compound  symmetry  system  functional  result
Li5Ag3  Cmmm  -  DFT (PBEsol)  lowest optical phonon at the zone centre (negative if imaginary) 37.64 cm⁻¹
InP/In0.6875Ga0.3125As0.3125P0.6875 on InP(001)  -  -  HSE06 with spin–orbit coupling  electron barrier from the first layer into the second -0.077 eV; hole barrier from the first layer into the second -0.221 eV; calculated first layer's gap 1.384 eV; calculated second layer's gap 1.086 eV
YPaC2  R-3m  (10-14) surface  r2SCAN meta-GGA  work function 3.0 eV
NbZn2Ga  P4/mmm, tetragonal  -  rMS-RPBEl  calculated band gap 0.0 eV
MgCd2O3  Cmc21, orthorhombic  neutral Mg vacancy, Mg-rich growth conditions  r2SCAN meta-GGA  formation energy 9.4 eV
orthorhombic RuTe2  -  at a temperature of 300 K  r2SCAN meta-GGA  lattice thermal conductivity within one 100 nm grain (a) 12 W/(m K); lattice thermal conductivity within one 100 nm grain (b) 11 W/(m K); lattice thermal conductivity within one 100 nm grain (c) 14 W/(m K)
CoPtP3S  P21, monoclinic  nonmagnetic calculation  r2SCAN meta-GGA  shear modulus 128 GPa; Young's modulus 307 GPa
CaPd2P2  I4/mmm, tetragonal  -  r2SCAN meta-GGA  plasma frequency 5.10 eV; rms Fermi velocity 6.91 ×10⁵ m/s; resistivity times mean free path 13.2 ×10⁻¹⁶ Ω m²; lowest plasma frequency 4.47 eV; highest plasma frequency 6.17 eV; resistivity times mean free path along best axis 9.64 ×10⁻¹⁶ Ω m²